Computed values

Q: What does PET-OMAD-S (machine-learned potential) give for 2H-indium(III) arsenide?
A: The unit cell volume is 113.1 Å³ and the number of atoms in the cell is 4.

Q: What does r2SCAN+rVV10 give for tin(IV) selenide [R$\bar{3}$m, no. 166]?
A: The unit cell volume (hexagonal axes) is 241.0 Å³ and the number of atoms in the cell is 9.

Q: What does r2SCAN give for ordered Cd$_{0.5}$Hg$_{0.5}$S$_{0.5}$Te$_{0.5}$ [R3m, no. 160]?
A: The volume of the conventional unit cell (hexagonal axes) is 365.4 Å³ and the number of atoms in the cell is 12.

Q: What does PET-OMat-S (machine-learned potential) give for aluminium oxide [Pbca, no. 61]?
A: The unit-cell volume (Z = 8) is 346.6 Å³ and the volume per atom is 8.666 Å³.

Task: estimate the r2SCAN+D3(BJ) result for AlBNAs [P-6m2].
Answer: unit cell volume (Z = 1) 67.26 Å³ and volume per atom 16.81 Å³

Task: estimate the r2SCAN result for cesium azide [R$\bar{3}$m, no. 166].
Answer: volume of the conventional unit cell (hexagonal axes, 12 atoms) 333.7 Å³

Task: estimate the MACE-MPA-0 (machine-learned potential) result for CuInHf$_{2}$O$_{6}$ [R3, no. 146].
Answer: unit-cell volume (hexagonal axes) 383.4 Å³ and number of atoms in the cell 30

Task: estimate the MACE-MPA-0 (machine-learned potential) result for ordered Cd$_{0.2}$Zn$_{0.8}$Te [I$\bar{4}$m2, no. 119].
Answer: volume of the conventional unit cell (20 atoms) 622.7 Å³ and volume per atom 31.14 Å³